LDA predicts that K<sub>2</sub>AgSb (potassium silver antimonide) (Cmcm) (-2.25% uniaxial strain along [100]) has a strain-induced change in total energy of 2.172 meV per atom and a uniaxial stress (tension positive) of -0.991 GPa.
PBEsol gives rutile GeO<sub>2</sub> (P4<sub>2</sub>/mnm) (+1.6% uniaxial strain along [001], other dimensions held) a strain-induced change in total energy of 3.784 meV per atom and a uniaxial stress (tension positive) of 8.035 GPa.
bond-order (force field) gives sphalerite ZnTe (+1% uniaxial strain along [111]) a strain-induced change in total energy of 0.581 meV per atom and a uniaxial stress (tension positive) of 0.679 GPa.
r²SCAN-L predicts that ordered AlAs<sub>0.4</sub>Sb<sub>0.6</sub> (R-3m) (-3% biaxial strain in the (11-20) plane) (remark: doubtful) has a strain-induced change in total energy of 14.45 meV per atom.